W3ReS4Te4 (Pm) was studied in r²SCAN+D3(BJ), where its unit cell volume equals 266.6 Å³, its number of formula units Z equals 1 and its volume per atom equals 22.22 Å³. hcp magnesium (P63/mmc) was studied in PET-OMAD-S (machine-learned potential), where its unit cell volume equals 44.83 Å³ and its number of atoms in the cell equals 2. Within r2SCAN, Pt5Cu7 (C2/m) is found to have a unit cell volume of 318.1 Å³ and a number of formula units Z of 2. Within PET-OMAD-S (machine-learned potential), Na2LiRh3O6 (C2/m) is found to have a conventional cell volume (24 atoms) of 248.1 Å³. Within rVV10, HfSeTe (P3m1) is found to have a volume of the unit cell (Z = 1) of 85.74 Å³. Within r2SCAN, Cs2PaF7 (C2/c) is found to have a unit-cell volume (40 atoms) of 738.0 Å³. tantalum diarsenide (C2/m) was studied in PBEsol, where its unit cell volume equals 212.4 Å³ and its number of formula units Z equals 4. Within HSEsol, Ag3Sn2Si3P6 (I-43m) is found to have a conventional cell volume of 1094 Å³, a number of atoms in the cell of 56 and a volume per atom of 19.53 Å³. Within PBE+D3(BJ), NbPtSe4 (P2/m) is found to have a unit-cell volume (Z = 1) of 128.3 Å³. YGaTe3 (Cmc21) was studied in BEEF-vdW, where its cell volume equals 737.5 Å³ and its number of atoms in the cell equals 20. Ag3AlF8 (C222) was studied in r2SCAN, where its cell volume V equals 369.2 Å³, its number of formula units Z equals 2 and its volume per atom equals 15.38 Å³. potassium hexahydridosilicate (P-3m1) was studied in r2SCAN, where its volume of the conventional unit cell (9 atoms) equals 110.3 Å³. Within PBEsol, weberite-type La3TaO7 (Cmcm) is found to have a cell volume (44 atoms) of 645.6 Å³. Within r²SCAN+rVV10, Ca3Ga3N5 (P-1) is found to have a volume of the unit cell of 300.3 Å³ and a number of formula units Z of 2. Within MACE-MPA-0 (machine-learned potential), Ti5Ta4Co (P4/mmm) is found to have a cell volume (Z = 1) of 166.6 Å³. GaAlO2 (R-3m) was studied in AM05, where its cell volume (hexagonal axes) equals 124.5 Å³, its number of atoms in the cell equals 12 and its volume per atom equals 10.38 Å³. Within PBEsol, Ti2CrN3 (Immm) is found to have a volume of the conventional unit cell (Z = 2) of 108.1 Å³ and a volume per atom of 9.012 Å³. SrO3 (Aea2) was studied in MACE-MPA-0+D3(BJ) (machine-learned potential), where its unit cell volume (Z = 4) equals 231.2 Å³ and its volume per atom equals 14.45 Å³. YPt2In (P63/mmc) was studied in r2SCAN, where its unit cell volume equals 161.4 Å³ and its number of atoms in the cell equals 8. chromium monogermanide (P213) was studied in r2SCAN, where its unit cell volume (8 atoms) equals 111.2 Å³. LiAg2Si (Fm-3m) was studied in PET-OMat-S (machine-learned potential), where its unit cell volume (16 atoms) equals 248.5 Å³. Within r2SCAN, chromium gallium carbide (R-3m) is found to have a volume of the conventional unit cell (hexagonal axes, Z = 3) of 142.8 Å³. C4H6O3 (P21/c) was studied in r²SCAN+rVV10, where its cell volume (Z = 4) equals 415.5 Å³. Within r2SCAN, BaSb2O4 (C2/c) is found to have a volume of the conventional unit cell of 519.4 Å³, a number of atoms in the cell of 28 and a volume per atom of 18.55 Å³. Li2BaSe2 (I4/mmm) was studied in HSE06, where its conventional cell volume equals 228.5 Å³ and its number of atoms in the cell equals 10. MgBe2As2 (P-3m1) was studied in r2SCAN, where its unit cell volume equals 79.35 Å³, its number of formula units Z equals 1 and its volume per atom equals 15.87 Å³. KHg (P-1) was studied in r2SCAN, where its cell volume (Z = 4) equals 299.3 Å³. Within MACE-MPA-0 (machine-learned potential), IrCoNi2Si4 (Pm) is found to have a cell volume V of 101.3 Å³ and a number of formula units Z of 1. Within HSE06, SrAuSb (P-6m2) is found to have a volume of the conventional unit cell (Z = 1) of 86.20 Å³. Within GFN1-xTB (tight binding), CuPt-type InGaP2 is found to have a conventional cell volume (hexagonal axes) of 289.4 Å³ and a number of formula units Z of 3. Within LDA, silver copper sulfide (Cmcm) is found to have a volume of the conventional unit cell (12 atoms) of 203.6 Å³ and a volume per atom of 16.97 Å³. Within PBEsol, W7Ge (I4/mmm) is found to have a volume of the conventional unit cell of 247.6 Å³ and a number of atoms in the cell of 16.